Simulation summary

We ran r2SCAN+rVV10 with HSE06 band edges on tetragonal BaCu2O2(001)/orthorhombic PrScO3(101) (remark: 4f levels left out) and found that its valence offset (film less substrate) is 1.68 eV and its conduction offset (film less substrate) is -1.81 eV.
We ran r²SCAN on RbC6O2Br4 (No. 19) and found that its elastic constant (C11) is 13.0 GPa, its elastic constant (C12) is 6.9 GPa, its elastic constant (C13) is 8.2 GPa, its elastic constant (C22) is 9.3 GPa, its elastic constant (C23) is 4.3 GPa and its elastic constant (C33) is 26.7 GPa.
When Na4Bi3MnS8 (R-3m) is calculated with r²SCAN, the nearest neighbours (Mn–S) is 2.58 Å, the nearest neighbours (Bi–S) is 2.81 Å and the nearest neighbours (Na–S) is 2.85 Å.
When interstitial H in BaSr2GaO4F (No. 140) is calculated with r2SCAN with HSE06 band edges, the transition level above valence band (+1/-1) is 4.13 eV and the transition level below conduction band (+1/-1) is 1.60 eV.